1. NaPb2IO6 [P21/c], n-type conduction: HSE06+SOC thermopower S with 1e+18 carriers/cm³ at 600 K -579 uV/K, thermopower S with 1e+19 carriers/cm³ at 600 K -382 uV/K, thermopower S with 1e+20 carriers/cm³ at 600 K -198 uV/K, thermopower S with 1e+21 carriers/cm³ at 600 K -83 uV/K
2. Cs2PtC2 [P-3m1], n-type conduction: r2SCAN+SOC (remark: The undoped crystal's own electrons and holes change the coefficient by 10 μV/K or more up to 10¹⁸ per cm³ at 900 K, and the second set's often at heavier doping and lower temperature too. Those values hang on the gap, and on giving electrons and holes the same relaxation time. r2SCAN usually makes a gap too narrow. HSE06 gives these bands a gap of 1.53 eV) thermopower S with 1e+18 carriers/cm³ at 600 K -542 uV/K, thermopower S with 1e+19 carriers/cm³ at 600 K -348 uV/K, thermopower S with 1e+20 carriers/cm³ at 600 K -188 uV/K, thermopower S with 1e+21 carriers/cm³ at 600 K -90 uV/K
3. CaRh2B2 [Fddd], holes: r2SCAN+SOC (remark: The undoped crystal's own electrons and holes change the coefficient by 10 μV/K or more up to 10²¹ per cm³ at 300 K, up to 10²¹ at 600 K and up to 10²¹ at 900 K, and the second set's often at heavier doping and lower temperature too. Those values hang on the overlap, and on giving electrons and holes the same relaxation time. r2SCAN can close a real gap. HSE06 gives these bands no gap) thermopower S with 1e+18 carriers/cm³ at 600 K 13 uV/K, thermopower S with 1e+19 carriers/cm³ at 600 K 14 uV/K, thermopower S with 1e+20 carriers/cm³ at 600 K 15 uV/K, thermopower S with 1e+21 carriers/cm³ at 600 K 23 uV/K
4. Hg4Te2SeS [I-42m], hole transport: HSE06+SOC thermopower S with 1e+18 carriers/cm³ at 600 K -42 uV/K, thermopower S with 1e+19 carriers/cm³ at 600 K 70 uV/K, thermopower S with 1e+20 carriers/cm³ at 600 K 146 uV/K, thermopower S with 1e+21 carriers/cm³ at 600 K 63 uV/K
5. GaGeF5 [Immm], hole transport: HSE06+SOC thermopower S with 1e+18 carriers/cm³ at 600 K 748 uV/K, thermopower S with 1e+19 carriers/cm³ at 600 K 550 uV/K, thermopower S with 1e+20 carriers/cm³ at 600 K 352 uV/K, thermopower S with 1e+21 carriers/cm³ at 600 K 162 uV/K
6. In2O3 [Pbca], electrons: r2SCAN+SOC thermopower S with 1e+18 carriers/cm³ at 600 K -369 uV/K, thermopower S with 1e+19 carriers/cm³ at 600 K -183 uV/K, thermopower S with 1e+20 carriers/cm³ at 600 K -55 uV/K
7. Bi6GeTe10 [R-3m], hole transport: HSE06+SOC thermopower S with 1e+18 carriers/cm³ at 600 K 13 uV/K, thermopower S with 1e+19 carriers/cm³ at 600 K 104 uV/K, thermopower S with 1e+20 carriers/cm³ at 600 K 170 uV/K
8. La4N2Te2S [C2/m], n-type conduction: HSE06+SOC thermopower S with 1e+18 carriers/cm³ at 600 K -609 uV/K, thermopower S with 1e+19 carriers/cm³ at 600 K -411 uV/K, thermopower S with 1e+20 carriers/cm³ at 600 K -215 uV/K, thermopower S with 1e+21 carriers/cm³ at 600 K -52 uV/K